CoNi2Be3 [P-3m1], (10-13) face, spin-restricted | r2SCAN | surface energy 3.18 J/m²
Lu2Hf4Ga3N3 [Cmcm], (0 2 1) face | r2SCAN | surface energy 1.77 J/m²
YCuSi2 [Cmcm], (1 7 0) face | r2SCAN | surface energy 1.17 J/m²
TaMn2Fe6 [Cmc21], (001) surface | r2SCAN | surface energy 2.33 J/m²
Ba10Bi7Nb3O30 [P-1], (1 0 -1) face | r2SCAN+rVV10 (remark: perhaps lowered by a distortion) | surface energy 0.85 J/m²
Na2HfSi2O7 [P-1], (1-10) surface | r2SCAN | surface energy 0.92 J/m²
HfTaGaC [P-3m1], (11-20) face, 7.9 Å slab | PBEsol | surface energy 2.71 J/m²
Cu3NbSeS3 [R3m], (11-20) face, terminated by half a layer of Cu2S2 over CuNbSeS | r2SCAN | surface energy 0.65 J/m²